Calculated properties

amorphous HfSiO4, Gd on Hf's site, mean over sites / HSE (remark: this method missed its lab check; a learned potential made the glass) / vertical level above valence band (charge 0 to -1): 2.98 eV / vertical level below conduction band (charge 0 to -1): 2.95 eV
Pt3GeBi5 (P31m) / r²SCAN+rVV10 / interband ε2 (3 eV): 17 / interband ε2 (5 eV): 6.6
Sn4CoRuCa2 (Amm2) / GGA-PBEsol / volume: 21.2 Å³ per atom
SnHgAg2S4 (I-42m) / PET-OMat-S (machine-learned potential) / shear modulus (Hill average): 15.40 GPa / Young's modulus (Hill average): 41.91 GPa / elastic constant C11: 60.81 GPa / elastic constant C12: 45.18 GPa / elastic constant C13: 43.80 GPa / elastic constant C33: 63.95 GPa
Sb(0001) deposited on MoC(10−11) / r²SCAN+rVV10 / work of separation: 1.40 J/m² / work of adhesion (at most twice the metal's surface energy): 0.601 J/m² / contact angle: 0 degrees / spacing: 2.60 Å
ordered Hf0.5Zr0.5Ag2 (P4/mmm) / r²SCAN / permittivity at 633 nm (ε1): 1.2 / permittivity at 633 nm (ε2): 24
1T-VSeS / r²SCAN+rVV10 / permittivity at 633 nm (ε1): 4.8 / permittivity at 633 nm (ε2): 16
IrCa3O6 (P21/c) / r²SCAN / mean on site force constant (Ca): 130 N/m / mean on site force constant (Ir): 744 N/m / mean on site force constant (O): 191 N/m
Nb4MgO10 (P1), electrons in the conduction band / HSE06+SOC / Seebeck coefficient at 900 K (doping 1e+18 per cm³): -684 μV/K / Seebeck coefficient at 900 K (doping 1e+19 per cm³): -526 μV/K / Seebeck coefficient at 900 K (doping 1e+20 per cm³): -328 μV/K / Seebeck coefficient at 900 K (doping 1e+21 per cm³): -140 μV/K
ScYSe2 (R3m) / r²SCAN / field gradient Vzz (Y): -1.25 ×10²¹ V/m² / field gradient's asymmetry (Y): 0.00 / field gradient Vzz (Sc): -0.41 ×10²¹ V/m² / field gradient's asymmetry (Sc): 0.00 / quadrupole coupling size (Sc): 2.18 MHz / highest NQR line (Sc): 0.468 MHz
RbAsPo2 (R-3m) / r²SCAN+rVV10 / formation energy: -0.33 eV per atom
Ag3PdCa6 (P21/m) / r²SCAN / field gradient Vzz (Pd): 5.60 ×10²¹ V/m² / field gradient's asymmetry (Pd): 0.38 / quadrupole coupling size (Pd): 89.4 MHz / highest NQR line (Pd): 26.1 MHz
Er5Tl3 (P63/mcm) / r²SCAN / plasma frequency: 1.81 eV / rms Fermi velocity: 1.90 ×10⁵ m/s / resistivity times mean free path: 32.9 ×10⁻¹⁶ Ω m² / lowest plasma frequency: 1.75 eV / highest plasma frequency: 1.94 eV / resistivity times mean free path along best axis: 29.6 ×10⁻¹⁶ Ω m²
MgTe–Mg0.875Cd0.125Te heterointerface, coherently strained to (001)-oriented CdTe / HSE06+SOC / electron barrier from the first layer into the second: -0.198 eV / hole barrier from the first layer into the second: -0.097 eV / calculated first layer's gap: 2.935 eV / calculated second layer's gap: 2.640 eV
RhBa4SbO8 (Cmmm) / HSE06+SOC / undoped conductivity over relaxation time (a, 900 K): 0.00021 ×10¹⁸ per Ω m s / undoped conductivity over relaxation time (b, 900 K): 9.6e-06 ×10¹⁸ per Ω m s / undoped conductivity over relaxation time (c, 900 K): 0.00022 ×10¹⁸ per Ω m s
ScLaTeO6 (P-31c) / r²SCAN (remark: without LO-TO splitting) / highest zone-center phonon: 720 cm⁻¹